DFT results

DFT-r2SCAN predicts that tetragonal AlHf₂NTi in P4/mmm has a states at the Fermi level of 0.29 per eV per atom.

DFT-r2SCAN gives Fe2Rh4Pt3 in P-1 a states at the Fermi level of 1.11 per eV per atom.

DFT-r2SCAN gives Ni4Pt in Imma a states at the Fermi level of 1.13 per eV per atom.

DFT-r2SCAN gives hexagonal Pd₂YZn in P6₃/mmc a states at the Fermi level of 0.43 per eV per atom.